Calculated properties

At the PBEsol+DMFT level, TiCo4Pt (F-43m) shows a γ of 83.64 mJ/(mol K²).
According to PBEsol+DMFT, La2Pd3NiAl2 (P3m1, #156) has a γ of 10.872 mJ/(mol K²).
According to PBEsol+DMFT, a (100)-oriented slab of Cu8Al (around 8 Å thick, {110} surface in the parent cubic setting, substitutional Ni on the outermost Cu sites) has a γ of 15.831 mJ/(mol K²).
According to PBEsol+DMFT, LaRhAsO (P4/nmm, #129) has a γ of 8.140 mJ/(mol K²).
According to PBEsol+DMFT, Sc2CuO4 (I4/mmm) has a γ of 3.619 mJ/(mol K²).
At the PBEsol+DMFT level, TiVO4 (P-42_1m, #113) shows a γ of 45.282 mJ/(mol K²).
At the PBEsol+DMFT level, CaPdS2O (Cmcm) shows a γ of 9.175 mJ/(mol K²).
At the PBEsol+DMFT level, inverse perovskite Ti3InN (biaxially strained by +2% in the (001) plane) shows a γ of 13.355 mJ/(mol K²).
According to PBEsol+DMFT, ScTiMn4 (F-43m) (-3% biaxial strain in the (111) plane, other dimensions held) has a γ of 33.360 mJ/(mol K²).
At the PBEsol+DMFT level, TiIrCuIn (F-43m, #216) shows a γ of 8.600 mJ/(mol K²).
According to PBEsol+DMFT, IrPd8 (I4/mmm) (on the lattice of IrFe8) has a γ of 25.236 mJ/(mol K²).
According to PBEsol+DMFT, Gd3TiO (P-4m2, #115) (at the lattice parameters of Gd3ZrO) has a γ of 13.325 mJ/(mol K²).
According to PBEsol+DMFT, RuCo2Pt5Ni2 (P2/m, #10) has a γ of 119.5 mJ/(mol K²).
At the PBEsol+DMFT level, Mn2Ta2CSi2 (I4/mmm, #139) shows a γ of 30.975 mJ/(mol K²).
According to PBEsol+DMFT, Nb5Re (P4/mmm, #123) has a γ of 14.766 mJ/(mol K²).
At the PBEsol+DMFT level, LuNbAl4 (F-43m, #216) shows a γ of 1.152 mJ/(mol K²).